{"formula": "W3Ru", "sg": "Immm", "xc": "PET-OMat-S (machine-learned potential)", "conventional cell volume (8 atoms) [Å³]": 125.6}
{"formula": "CaCu3S3", "sg": "R-3", "xc": "r2SCAN meta-GGA", "unit-cell volume (hexagonal axes, Z = 6) [Å³]": 750.5}
{"formula": "Y4Fe3B6", "sg": "R-3m", "xc": "DFT (PBE)", "volume of the conventional unit cell (hexagonal axes, 39 atoms) [Å³]": 537.8, "volume per atom [Å³]": 13.79}
{"formula": "cesium trifluoride", "sg": "R-3m", "xc": "WC", "conventional cell volume (hexagonal axes) [Å³]": 229.8, "number of atoms in the cell": 12}
{"formula": "EuIr4C4", "sg": "P4_2/nmc", "xc": "PBE+U", "unit cell volume [Å³]": 272.5, "number of atoms in the cell": 18}
{"formula": "Li4IrO4", "sg": "Pmmm", "xc": "r2SCAN meta-GGA", "unit cell volume (Z = 1) [Å³]": 95.40, "volume per atom [Å³]": 10.60}
{"formula": "ordered Cd0.5Hg0.5S0.875Se0.125", "sg": "P3m1", "xc": "r2SCAN meta-GGA", "volume of the unit cell [Å³]": 418.2, "number of atoms in the cell": 16}
{"formula": "Au2RuSe3", "sg": "P-1", "xc": "r2SCAN+rVV10", "volume of the conventional unit cell [Å³]": 267.8, "number of atoms in the cell": 12, "volume per atom [Å³]": 22.32}
{"formula": "Ti2GeWN6", "sg": "Pc", "xc": "r2SCAN meta-GGA", "cell volume (40 atoms) [Å³]": 495.6, "volume per atom [Å³]": 12.39}
{"formula": "K(HNO3)2(NO3)", "sg": "P1", "xc": "r2SCAN+D3", "volume of the unit cell (30 atoms) [Å³]": 354.9}
{"formula": "V2NP", "sg": "P6_3/mmc", "xc": "TPSS", "cell volume [Å³]": 87.46, "number of atoms in the cell": 8}
{"formula": "SnGeC5Si", "sg": "I-4", "xc": "HSE06 hybrid DFT", "unit cell volume [Å³]": 168.5, "number of atoms in the cell": 16}